Computed values

- SnHf3Se6Te2 (space group P2/m, monoclinic): HSE06+D3(BJ) unit cell volume 308.6 Å³, number of formula units Z 1
- PtSbAs (space group Pnma, orthorhombic): DFT (r2SCAN) unit cell volume 268.8 Å³, number of formula units Z 4
- scandium aluminum nitride (Sc5Al2N7) (space group R-3m, rhombohedral): DFT (PBE) unit cell volume (hexagonal axes, Z = 3) 447.7 Å³
- La-Ga-Al compound LaGa2Al4 (space group Cmmm, orthorhombic): DFT (PBEsol) unit cell volume (14 atoms) 265.3 Å³, volume per atom 18.95 Å³
- strontium magnesium oxide (SrMgO2) (space group I4_1/amd, tetragonal): SG4 unit cell volume (Z = 4) 215.4 Å³
- Al3CuSc2YGe2 (space group Amm2, orthorhombic): PET-MAD-S 1.6 (machine-learned potential) unit cell volume 322.0 Å³, number of atoms in the cell 18
- Pd-Sn compound Pd5Sn (space group C2/m, monoclinic): MACE-MPA-0 (machine-learned potential) unit cell volume 193.4 Å³, number of atoms in the cell 12, volume per atom 16.12 Å³
- hafnium zirconium nitride (Hf5ZrN3) (space group C2/m, monoclinic): DFT (r2SCAN) unit cell volume (36 atoms) 557.6 Å³
- Dy-Pd-Tl compound DyPdTl (space group P-62m, hexagonal): DFT (r2SCAN) unit cell volume 197.4 Å³, number of formula units Z 3
- InGaAsSb (space group P3m1, trigonal): MACE-MPA-0 (machine-learned potential) unit cell volume 119.2 Å³, number of atoms in the cell 4
- potassium calcium antimonide (KCaSb) (space group P4/nmm, tetragonal): r²SCAN+rVV10 unit cell volume (Z = 2) 230.1 Å³, volume per atom 38.35 Å³
- Bi2SeO6 (space group Ccce, orthorhombic): r²SCAN+D3(BJ)-ATM unit cell volume (36 atoms) 497.0 Å³
- molybdenum cadmium indium fluoride (MoCdInF6) (space group P312, trigonal): DFT (PBEsol) unit cell volume (9 atoms) 161.8 Å³
- lanthanum yttrium oxide (LaYO3) (space group P3m1, trigonal): DFT (PBE) unit cell volume (Z = 1) 76.03 Å³
- cadmium tin oxide (CdSnO2) (space group P4mm, tetragonal): DFT-LDA unit cell volume (Z = 1) 64.42 Å³
- Ir-Au compound IrAu (space group P-6m2, hexagonal): DFT (r2SCAN) unit cell volume (Z = 1) 31.73 Å³
- cubic Laves phase Pd2Ca: revTPSS unit cell volume 445.5 Å³, number of formula units Z 8, volume per atom 18.56 Å³
- ordered Cd0.25Zn0.75Se (space group I-42m, tetragonal): DFT (r2SCAN) unit cell volume (16 atoms) 386.1 Å³
- C10H10F6ClN2P (space group C2/m): HSE06+D3 unit cell volume (60 atoms) 699.8 Å³, volume per atom 11.66 Å³
- YLiSSe (space group R3m, rhombohedral): MACE-MPA-0 (machine-learned potential) unit cell volume (hexagonal axes) 262.8 Å³, number of atoms in the cell 12
- W-Ir compound WIr3 (space group Pm-3m, cubic): BLYP unit cell volume (4 atoms) 61.73 Å³
- manganese telluride (MnTe) (space group Cmcm, orthorhombic): DFT (PBEsol) unit cell volume 170.2 Å³, number of atoms in the cell 8, volume per atom 21.27 Å³
- W-Co-Pt compound WCoPt2 (space group Cmcm, orthorhombic): optPBE-vdW unit cell volume 232.2 Å³, number of atoms in the cell 16
- hafnium phosphide (HfP2) (space group P6/mmm, hexagonal): DFT (PBEsol) unit cell volume (3 atoms) 47.03 Å³, volume per atom 15.68 Å³